Calculated properties

Formula  Space group  Theory  Result
GaAl3O6  P-1  DFT (r2SCAN)  number of 2p electrons per oxygen atom in filled states 5.1; occupied O 2p band center relative to the valence band maximum -2.83 eV
stannite Cu2ZnGeS4  I-42m  DFT (r2SCAN)  number of 3d electrons per copper atom in filled states 9.7; occupied Cu 3d band center relative to the valence band maximum -2.00 eV; number of 3d electrons per zinc atom in filled states 10; occupied Zn 3d band center relative to the valence band maximum -7.51 eV; number of 4s electrons per germanium atom in filled states 1.3; occupied Ge 4s band center relative to the valence band maximum -11.02 eV
UTeSe  Pnma, #62  r2SCAN+rVV10  number of 6d electrons per uranium atom in filled states 2.4; number of 5f electrons per uranium atom in filled states 2.9; occupied U 5f band center relative to the Fermi level -0.87 eV; number of 5s electrons per tellurium atom in filled states 1.7; occupied Te 5s band center relative to the Fermi level -11.02 eV; number of 5p electrons per tellurium atom in filled states 4.2
Co₂NiRb₂S₄  Fmmm, #69  DFT (r2SCAN)  number of 4p electrons per rubidium atom in filled states 6.0; occupied Rb 4p band center relative to the valence band maximum -11.87 eV; number of 3d electrons per nickel atom in filled states 8.7; occupied Ni 3d band center relative to the valence band maximum -1.92 eV; number of 3d electrons per cobalt atom in filled states 7.7; occupied Co 3d band center relative to the valence band maximum -1.92 eV
BaFe(BO3)2  P-1  r2SCAN+U  number of 5p electrons per barium atom in filled states 5.9; occupied Ba 5p band center relative to the valence band maximum -10.35 eV; number of 3d electrons per iron atom in filled states 5.6; occupied Fe 3d band center relative to the valence band maximum -5.78 eV; number of 2p electrons per boron atom in filled states 1.0; occupied B 2p band center relative to the valence band maximum -4.40 eV
C₁₁H₁₁NO₂  P2₁, #4  r2SCAN+rVV10  number of 2p electrons per nitrogen atom in filled states 3.8; occupied N 2p band center relative to the valence band maximum -6.35 eV
FeYbTeO₆  P3̄1c, #163  r2SCAN+U  number of 5d electrons per ytterbium atom in filled states 1.1; occupied Yb 5d band center relative to the valence band maximum -3.46 eV; number of 4f electrons per ytterbium atom in filled states 13.1; occupied Yb 4f band center relative to the valence band maximum -1.61 eV; number of 3d electrons per iron atom in filled states 5.6; occupied Fe 3d band center relative to the valence band maximum -5.74 eV
Co₂Ba₄Se₄I₅  I4/m, #87  r2SCAN+rVV10  number of 5p electrons per barium atom in filled states 6.0; occupied Ba 5p band center relative to the valence band maximum -13.43 eV; number of 3d electrons per cobalt atom in filled states 7.5; occupied Co 3d band center relative to the valence band maximum -2.83 eV; number of 4p electrons per selenium atom in filled states 4.9; occupied Se 4p band center relative to the valence band maximum -2.89 eV
Au₂PtBa₆O  P2₁/c, #14  DFT (r2SCAN)  number of 2p electrons per oxygen atom in filled states 5.4; occupied O 2p band center relative to the Fermi level -3.59 eV
NaLa₂C₃O₉F  P6̄m2, #187  DFT (r2SCAN)  number of 5d electrons per lanthanum atom in filled states 1.1; occupied La 5d band center relative to the valence band maximum -4.15 eV; number of 4f electrons per lanthanum atom in filled states 0.2; occupied La 4f band center relative to the valence band maximum -2.94 eV; number of 2p electrons per carbon atom in filled states 1.4; occupied C 2p band center relative to the valence band maximum -6.47 eV
Al₈Zn₃Ir₂  Cmmm, #65  DFT (r2SCAN)  number of 5d electrons per iridium atom in filled states 8.3; occupied Ir 5d band center relative to the Fermi level -3.54 eV; number of 3d electrons per zinc atom in filled states 9.9; occupied Zn 3d band center relative to the Fermi level -7.83 eV; number of 3p electrons per aluminum atom in filled states 2.3; occupied Al 3p band center relative to the Fermi level -3.81 eV
Sr₃Se₂I₂  C2/m, #12  r2SCAN+rVV10  number of 4p electrons per selenium atom in filled states 5.5; occupied Se 4p band center relative to the valence band maximum -0.76 eV; number of 5p electrons per iodine atom in filled states 5.7; occupied I 5p band center relative to the valence band maximum -1.92 eV